First-principles data

LiTl2MnF6 (space group I4/mmm); HSE06; maximum absolute local magnetic moment on Mn (atomic-sphere integration): 3.31 Bohr magnetons
Hf4IrAg (space group P4/mmm); PET-MAD-S 1.6 (machine-learned potential); volume: 19.6 Å3/atom
(010)-oriented Na4GaAl2Si3O12Cl surface (space group Cc); r2SCAN (remark: perhaps lowered by a distortion); surface formation energy: 1.43 J m⁻²
MgMnGa2 (space group P4/mmm); r²SCAN + SOC; MCA constant: 0.050 MJ/m³; magnetocrystalline anisotropy energy: 0.020 meV per magnetic atom
WTe3O12 (space group P-1); r2SCAN; magnetic moment: 0.00 Bohr magnetons per atom
C16H18O2 (space group C2/c); r²SCAN+rVV10; electron effective mass along b: 1.1 mₑ; conduction-band effective mass along c: 1.8 mₑ
La6CN2 (space group C2/m); r²SCAN+rVV10; ρλ along the worst axis: 46.2 ×10⁻¹⁶ Ω m²; degree of spin polarization of the current: 2 %
Mg14ZnCoO16 (space group P4/mmm), at a temperature of 600 K; r²SCAN+U; size of cubic forces relative to harmonic forces in per cent for classical thermal motion: 19; four-phonon percentage of the total scattering rate of heat-carrying phonons: 12